Simulation summary

DFT-PBEsol gives In₃GaTe₃Se in No. 8 a unit cell volume of 431.3 Å³, a number of formula units Z of 2 and a volume per atom of 26.96 Å³.

DFT-PBEsol gives Ag₅Ge₂ in No. 166 a unit cell volume (hexagonal axes) of 374.1 Å³ and a number of atoms in the cell of 21.

DFT-r2SCAN gives rock-salt RbCl in Fm-3m a unit cell volume of 289.4 Å³ and a number of formula units Z of 4.

vdW-DF predicts that BaAgCuSi in No. 160 has a conventional cell volume (hexagonal axes) of 300.0 Å³ and a number of formula units Z of 3.

r2SCAN+rVV10 gives Cs₄BiSbCl₁₂ in No. 166 a volume of the unit cell (hexagonal axes, Z = 3) of 1706 Å³ and a volume per atom of 31.60 Å³.

DFT-r2SCAN predicts that Sc2FeCoO6 in R3 (remark: doubtful) has a unit cell volume (hexagonal axes, 30 atoms) of 324.5 Å³.

PET-OMat-S (machine-learned potential) predicts that Mg₂ScCu in No. 99 has a unit cell volume of 79.19 Å³ and a number of formula units Z of 1.

DFT-PBEsol predicts that GaB₄AsSb₄ in No. 8 has a cell volume (Z = 2) of 374.4 Å³.

DFT-r2SCAN predicts that Bi₂HgSnF₅ in No. 2 has a unit cell volume of 369.4 Å³, a number of formula units Z of 2 and a volume per atom of 20.52 Å³.

rVV10 predicts that ordered ZrS₀.₅Se₁.₅ in No. 8 (remark: doubtful: it relaxed to a cell whose proportions differ from the given one's by over 8%) has a volume of the conventional unit cell (12 atoms) of 253.4 Å³.

DFT (LDA) gives ordered Sb₂Se₂Te₀.₅S₀.₅ in No. 10 a volume of the unit cell of 256.5 Å³ and a number of atoms in the cell of 10.

r2SCAN+rVV10 gives LiAsTeO₆ in No. 113 a unit cell volume of 175.3 Å³, a number of atoms in the cell of 18 and a volume per atom of 9.740 Å³.

DFT-HSE06 predicts that In₂Al₃N₄Sb in No. 160 has a unit cell volume (hexagonal axes, Z = 3) of 460.9 Å³ and a volume per atom of 15.36 Å³.

EAM (force field) gives TaMoCo4 in F-43m a unit cell volume (24 atoms) of 311.3 Å³.

PET-OMat-S (machine-learned potential) predicts that Fe₃PtPd₂Ni₂ in No. 38 has a conventional cell volume of 210.4 Å³ and a number of atoms in the cell of 16.

DFT-PBEsol predicts that LaZn₅ in No. 191 has a cell volume (6 atoms) of 104.5 Å³.

DFT (LDA) gives C49 TiSi₂ in No. 63 a unit-cell volume of 164.0 Å³ and a number of formula units Z of 4.

DFT-PBEsol predicts that TiTaNbMo3 in Cmm2 has a unit cell volume of 192.4 Å³ and a number of formula units Z of 2.

DFT-r2SCAN gives CsRb₃H₄ in No. 221 a unit cell volume of 226.6 Å³ and a number of formula units Z of 1.

r2SCAN+D3(BJ) gives C₄H₆O₂S₂ in No. 2 a cell volume (28 atoms) of 292.8 Å³.

PBE+D3 gives BaIn₂O₄ in No. 14 a cell volume V of 840.6 Å³ and a number of atoms in the cell of 56.

DFT-PBEsol predicts that PbLaNi₂S₆ in No. 225 has a conventional cell volume (Z = 4) of 725.3 Å³.

DFT-r2SCAN predicts that RbNaH2Cl4 in I422 has a unit-cell volume of 371.8 Å³ and a number of formula units Z of 2.

DFT-r2SCAN predicts that KCu₄S₃ in No. 194 has a unit cell volume of 277.6 Å³ and a number of atoms in the cell of 16.

DFT (LDA) gives TaWCN in R3m a unit cell volume (hexagonal axes, Z = 3) of 126.2 Å³ and a volume per atom of 10.52 Å³.

PET-MAD-S 1.6 (machine-learned potential) predicts that rock-salt InP in Fm-3m has a conventional cell volume (8 atoms) of 165.7 Å³ and a volume per atom of 20.71 Å³.

DFT-PBEsol gives Hf₂RhCu₃ in No. 99 a cell volume V (6 atoms) of 89.69 Å³.

SCAN predicts that LuAlO₃ in No. 167 has a unit cell volume (hexagonal axes, Z = 6) of 290.1 Å³ and a volume per atom of 9.669 Å³.

PBE+U gives Ho₂GdNi₂Ga₉ in No. 71 a volume of the conventional unit cell (28 atoms) of 497.8 Å³ and a volume per atom of 17.78 Å³.

DFT-r2SCAN gives Al3GaNPAs2 in Cm a unit cell volume of 295.5 Å³ and a number of formula units Z of 2.

PET-OMat-S (machine-learned potential) gives ZnO in P3m1 a volume of the unit cell (12 atoms) of 148.8 Å³.

DFT-r2SCAN gives fluorite-type MgF₂ a unit-cell volume of 119.3 Å³ and a number of atoms in the cell of 12.